First-principles data

AlFeLa2O6 in P4/mmm | DFT (PBEsol) | cell volume (Z = 1) 108.4 Å³
ordered Sn0.25Ge0.75Se0.5Te0.5 in C2/m | DFT (PBEsol) | unit cell volume 397.1 Å³ | number of atoms in the cell 16
Hg2BC2 in I4/mmm | DFT (PBEsol) | unit cell volume 134.8 Å³ | number of atoms in the cell 10
AlBNP in C2/m | DFT-LDA | conventional cell volume 198.6 Å³ | number of atoms in the cell 16
ordered Ba2NBr0.8Cl0.2 in R-3m | r²SCAN+rVV10 | conventional cell volume (hexagonal axes) 1709 Å³ | number of atoms in the cell 60
Au6Pd7Ca4 in Im-3m | r2SCAN meta-GGA | cell volume V (34 atoms) 646.7 Å³ | volume per atom 19.02 Å³
Ca2PdPt4Sn3 in P-4m2 | r2SCAN meta-GGA | unit cell volume (Z = 1) 208.4 Å³
Ca2Sr2Li2Ge2Te4Se3 in R-3m | r²SCAN+rVV10 | unit-cell volume (hexagonal axes) 1274 Å³ | number of formula units Z 3 | volume per atom 28.31 Å³